| compound | theory | remark | result |
|---|---|---|---|
| aluminum-doped 4H-SiC with a doping concentration of 10^20.08 cm⁻³, grown at 2030 °C, an anion share of 1 and a hydrogen pressure of 10^−1 bar | HSE06 defect energies in mass action | hydrogen from H2 or its compound with the anion, whichever gives it the lower chemical potential | log10 of the p-type carrier density in 1/cm³ 19.03; log10(compensating charge concentration [cm^-3]) 17.03; chemical-potential supersaturation -0.0296 eV |
| 4H-SiC sample with 10^20.7 aluminum impurity atoms per cubic centimeter, grown at an anion share of 1 and a temperature of 2200 °C | VASP (PBEsol with hybrid band edges) | - | log10 of the p-type carrier density in 1/cm³ 18.47; acceptor ionisation energy 0.354 eV; chemical-potential supersaturation 0.278 eV |
| CuInSe2, doped with 10^18 cm⁻³ Mg, grown at 600 °C with anion share 1 and copper share 0.8 | VASP (PBEsol with hybrid band edges) | - | log10 of the p-type carrier density in 1/cm³ 17.07; log10(compensating charge concentration [cm^-3]) 20.41 |
| Be-doped BP (10^19 cm⁻³) grown at 800 °C with an anion share of 0.5 | VASP (PBEsol) | - | log10 of the p-type carrier density in 1/cm³ 18.87; log₁₀ solid solubility (cm⁻³) 18.82; chemical-potential supersaturation 0.0754 eV |
| Be-doped GaAs (10^20 cm⁻³) grown at 400 °C with an anion share of 0.65 | VASP (PBEsol with hybrid band edges) | - | log10 of the p-type carrier density in 1/cm³ 19.62; acceptor ionisation energy 0.0202 eV; chemical-potential supersaturation 0.138 eV |
| Na-doped SnS (10^18.35 cm⁻³) grown at 500 °C with an anion share of 1 | Our DFT code (r²SCAN) | - | log10 of the p-type carrier density in 1/cm³ 20.04; acceptor ionisation energy 0.00141 eV; log10(compensating charge concentration [cm^-3]) 13.02; log₁₀ solid solubility (cm⁻³) 20.48; chemical-potential supersaturation -0.453 eV |
| sample of CdTe grown at 1000 °C (anion share 0.3) with 10^19.2 As and 10^18.8 Cl dopant atoms per cubic centimeter | VASP (PBEsol with hybrid band edges) | - | log10 of the p-type carrier density in 1/cm³ 18.08; acceptor ionisation energy 0.0729 eV; log₁₀ solid solubility (cm⁻³) 19.22; chemical-potential supersaturation -0.00817 eV |
| thallium-doped SnS with a dopant concentration of 10^20.42 cm⁻³, annealed at 275 °C after growth at 700 °C, an anion share of 1 and a hydrogen partial pressure of 10^−2.5 bar | VASP (PBEsol with hybrid band edges) | hydrogen from H2 or its compound with the anion, whichever gives it the lower chemical potential | log10 of the p-type carrier density in 1/cm³ 20.42; log10(compensating charge concentration [cm^-3]) 16.93; chemical-potential supersaturation -0.150 eV |
| beryllium-doped BAs with a dopant concentration of 10^19.78 cm⁻³, annealed at 700 °C after growth at 900 °C, an anion share of 0.5 and a hydrogen partial pressure of 10^−1 bar | HSE (25% exact exchange, 33% in cubic BN) defect energies in mass action | - | log10 of the p-type carrier density in 1/cm³ 19.78; log₁₀ solid solubility (cm⁻³) 19.02; chemical-potential supersaturation 0.365 eV |
| Cd-doped GaAs (10^16 cm⁻³) grown at 1000 °C with an anion share of 0.35 | Our DFT code (r²SCAN) | - | log10 of the p-type carrier density in 1/cm³ 16.46; log10(compensating charge concentration [cm^-3]) 12.22; log₁₀ solid solubility (cm⁻³) 19.80; chemical-potential supersaturation -1.32 eV |
| sample of MoS<sub>2</sub> with 10^20.7 Ta and 10^17.8 F dopant atoms per cubic centimeter that was grown at 600 °C (anion share 1, hydrogen pressure 10^−4 bar) before annealing at 600 °C | VASP (PBEsol with hybrid band edges) | hydrogen from H2 or its compound with the anion, whichever gives it the lower chemical potential | log10 of the p-type carrier density in 1/cm³ 20.70; acceptor ionisation energy 0.190 eV; chemical-potential supersaturation 0.577 eV |
| Nb-doped WS<sub>2</sub> (10^20.32 cm⁻³) grown at 1100 °C with an anion share of 0.85 | Our DFT code (r²SCAN) | - | log10 of the p-type carrier density in 1/cm³ 20.32; acceptor ionisation energy 0.110 eV; log₁₀ solid solubility (cm⁻³) 20.87; chemical-potential supersaturation -0.401 eV |